DFT results

| compound | symmetry | system | theory | remark | result |
|---|---|---|---|---|---|
| FeAl | Pm-3m | - | PBEsol+DMFT | - | γel 11.098 mJ/(mol K²) |
| tetragonal Ta5Fe | P4/mmm | - | PBEsol+DMFT | - | γel 15.324 mJ/(mol K²) |
| GdBO3 | C2/c | - | r2SCAN | - | heat capacity at 50 K and constant volume 11.0 J/(mol K); heat capacity at 100 K and constant volume 30.5 J/(mol K); heat capacity at 200 K and constant volume 59.5 J/(mol K); heat capacity at 298 K and constant volume 79.5 J/(mol K); heat capacity at 600 K and constant volume 107.5 J/(mol K); heat capacity at 1000 K and constant volume 118.0 J/(mol K) |
| monoclinic SrBi2NiSe5 | P21/m | - | PET-OMat, harmonic, on a structure that the potential relaxed and DFT didn't | - | MLIP ratio of the top to the bottom of the first phonon gap (1 if gapless) 1; EZP (ML potential) 20.7 meV atom⁻¹; vibrational contribution to the entropy at T = 298 K (ML potential) 397.8 J/(mol K) |
| hexagonal Hf6CrSi2 | P-62m | - | r2SCAN | - | distance to the convex hull 145 meV atom⁻¹; cohesive energy 6.05 eV/atom; density of states at the Fermi level 0.69 per eV per atom; unenhanced Sommerfeld coefficient γ 14.58 mJ/(mol K²); D_calc 11.41 g/cm3; formation energy E_f calculated with spin–orbit coupling (SOC) -0.384 eV/atom |
| MoGe2 | P6222 | - | PBEsol+DMFT | - | γel 0.888 mJ/(mol K²) |
| orthorhombic BaCu3O4 | Cmmm | -2.25% uniaxial strain along [100] | PBEsol+DMFT | - | γel 22.152 mJ/(mol K²) |
| orthorhombic Ti3Zn2Cd | Cmmm | on the lattice of Ti3Zn2Ga | PBEsol+DMFT | - | γel 25.464 mJ/(mol K²) |
| Ge0.22Sb0.18Se0.6 glass | - | - | r2SCAN+rVV10 | a learned potential made the glass | lattice vibrational entropy at room temperature 5.04 k_B per atom; zero-point vibrational energy (ZPVE) 25.3 meV atom⁻¹ |
| orthorhombic Pt2Cu3Ga8 | Cmmm | - | r2SCAN | - | distance to the convex hull 52 meV atom⁻¹; cohesive energy 3.82 eV/atom; density of states at the Fermi level 0.30 per eV per atom; unenhanced Sommerfeld coefficient γ 9.1 mJ/(mol K²); D_calc 9.16 g/cm3; formation energy E_f calculated with spin–orbit coupling (SOC) -0.293 eV/atom |
| tetragonal Ni5SiSe2 | I4/mmm | - | PBEsol+DMFT | - | γel 11.648 mJ/(mol K²) |
| monoclinic Sr4LaTi5O15 | C2/m | - | r2SCAN+U | - | distance to the convex hull 2 meV atom⁻¹; density of states at the Fermi level 0.15 per eV per atom; unenhanced Sommerfeld coefficient γ 8.8 mJ/(mol K²); D_calc 5.35 g/cm3 |
| monoclinic Cs2CeBr4Cl2 | C2/m | - | r2SCAN+rVV10 | - | vibrational entropy S_vib at T = 50 K 110.7 J/(mol K); vibrational entropy S_vib at T = 100 K 225.0 J/(mol K); vibrational entropy S_vib at T = 200 K 364.5 J/(mol K); vibrational entropy S_vib at T = 298 K 450.9 J/(mol K); vibrational entropy S_vib at T = 600 K 605.7 J/(mol K); vibrational entropy S_vib at T = 1000 K 720.0 J/(mol K) |
| tetragonal Sc4TiAs5 | I4/m | - | r2SCAN | - | distance to the convex hull 29 meV atom⁻¹; cohesive energy 4.97 eV/atom; density of states at the Fermi level 0.28 per eV per atom; unenhanced Sommerfeld coefficient γ 6.7 mJ/(mol K²); D_calc 5.06 g/cm3 |
| ZrMo | Imma | - | r2SCAN | - | distance to the convex hull 84 meV atom⁻¹; cohesive energy 5.67 eV/atom; density of states at the Fermi level 0.91 per eV per atom; unenhanced Sommerfeld coefficient γ 4.32 mJ/(mol K²); D_calc 8.24 g/cm3 |
| tetragonal SmRh2Ge2 | I4/mmm | - | PBEsol+DMFT | - | γel 7.220 mJ/(mol K²) |
| tetragonal LaY2Cu | P4mm | - | r2SCAN | - | distance to the convex hull 80 meV atom⁻¹; cohesive energy 4.06 eV/atom; density of states at the Fermi level 0.87 per eV per atom; unenhanced Sommerfeld coefficient γ 8.16 mJ/(mol K²); D_calc 5.48 g/cm3 |
| cubic PdPS | P213 | (001) surface, 5.8 Å film | PBEsol+DMFT | - | γel 2.637 mJ/(mol K²) |
| tetragonal Nb5Mo4 | I4/mmm | - | r2SCAN | - | distance to the convex hull 14 meV atom⁻¹; cohesive energy 6.19 eV/atom; density of states at the Fermi level 0.62 per eV per atom; unenhanced Sommerfeld coefficient γ 13.14 mJ/(mol K²); D_calc 9.31 g/cm3 |
| tetragonal Y4Bi3Te | I4/mmm | - | r2SCAN+rVV10 | - | distance to the convex hull 0.0 meV atom⁻¹; cohesive energy 4.71 eV/atom; density of states at the Fermi level 0.25 per eV per atom; unenhanced Sommerfeld coefficient γ 4.80 mJ/(mol K²); D_calc 7.53 g/cm3; formation energy E_f calculated with spin–orbit coupling (SOC) -1.252 eV/atom |
| Si0.44C0.19O0.07H0.3 glass (density 2.209 g/cm³) | - | - | r2SCAN+rVV10 | a learned potential made the glass | lattice vibrational entropy at room temperature 1.37 k_B per atom; zero-point vibrational energy (ZPVE) 132 meV atom⁻¹ |
| rhombohedral ScCu9In2 | R-3m | - | r2SCAN | - | distance to the convex hull 56 meV atom⁻¹; cohesive energy 3.76 eV/atom; density of states at the Fermi level 0.46 per eV per atom; unenhanced Sommerfeld coefficient γ 13.1 mJ/(mol K²); D_calc 8.32 g/cm3 |
| HfTaAl2 | Cmmm | - | PBEsol | - | wavenumber of the lowest-lying optical phonon at the Brillouin zone centre (negative if imaginary) 71.93 cm⁻¹; coefficient of linear expansion at room temperature averaged over the three principal axes 7.849 ×10⁻⁶ K⁻¹; Grüneisen constant γ at room temperature 1.472; Cp (300 K) 94.20 J/(mol K); entropy (298.15 K) 124.48 J/(mol K) |
| triclinic CsW2(NO2)F14 | P-1 | - | a learned potential, harmonic, at constant volume, without any electrons' part, on a structure that the potential relaxed and DFT didn't | - | harmonic vibrational heat capacity at T = 298 K using a machine-learning force field (MLFF) 384 J/(mol K) |
| tetragonal HfV2N | P4/nmm | - | PBEsol+DMFT | - | γel 12.832 mJ/(mol K²) |
| cubic Ba2GaVO6 | Fm-3m | - | PBEsol | - | wavenumber of the lowest-lying optical phonon at the Brillouin zone centre (negative if imaginary) 134.8 cm⁻¹; direction-averaged optical dielectric constant 6.492; coefficient of linear expansion at room temperature averaged over the three principal axes 14.50 ×10⁻⁶ K⁻¹; Grüneisen constant γ at room temperature 2.622; Cp (300 K) 211.9 J/(mol K); entropy (298.15 K) 219.7 J/(mol K) |
| hexagonal ZrMn6Sn6 | P6/mmm | - | r2SCAN | - | heat capacity at 50 K and constant volume 117 J/(mol K); heat capacity at 100 K and constant volume 231 J/(mol K); heat capacity at 200 K and constant volume 295 J/(mol K); heat capacity at 298 K and constant volume 311 J/(mol K); heat capacity at 600 K and constant volume 321 J/(mol K); heat capacity at 1000 K and constant volume 322 J/(mol K) |
| tetragonal Y2TiPt4Al3 | P-4m2 | - | r2SCAN | - | distance to the convex hull 40 meV atom⁻¹; cohesive energy 5.79 eV/atom; density of states at the Fermi level 0.63 per eV per atom; unenhanced Sommerfeld coefficient γ 15.0 mJ/(mol K²); D_calc 9.76 g/cm3; formation energy E_f calculated with spin–orbit coupling (SOC) -1.141 eV/atom |
| Pd2Pt3Sn2 | C2/m | - | r2SCAN | - | distance to the convex hull 71 meV atom⁻¹; cohesive energy 4.95 eV/atom; density of states at the Fermi level 0.41 per eV per atom; unenhanced Sommerfeld coefficient γ 6.86 mJ/(mol K²); D_calc 13.98 g/cm3; formation energy E_f calculated with spin–orbit coupling (SOC) -0.377 eV/atom |
| Sc4COS2 | P2/m | - | r2SCAN | - | distance to the convex hull 67 meV atom⁻¹; cohesive energy 6.15 eV/atom; density of states at the Fermi level 0.35 per eV per atom; unenhanced Sommerfeld coefficient γ 6.64 mJ/(mol K²); D_calc 3.85 g/cm3 |
| hexagonal Sc3CoAl3Sn2 | P-62m | - | r2SCAN | - | distance to the convex hull 39 meV atom⁻¹; cohesive energy 4.38 eV/atom; density of states at the Fermi level 0.32 per eV per atom; unenhanced Sommerfeld coefficient γ 6.84 mJ/(mol K²); D_calc 4.98 g/cm3; formation energy E_f calculated with spin–orbit coupling (SOC) -0.591 eV/atom |
| hexagonal VNi3Si2 | P-6m2 | - | PBEsol+DMFT | - | γel 15.792 mJ/(mol K²) |